With r2SCAN, we obtain for Hf2ZrNbMoC5 in P63mc a cell volume V of 236.0 Å³, a number of formula units Z of 2 and a volume per atom of 11.80 Å³. Calculations on SnGeO3 in No. 15 with r2SCAN yield a cell volume V (40 atoms) of 584.8 Å³.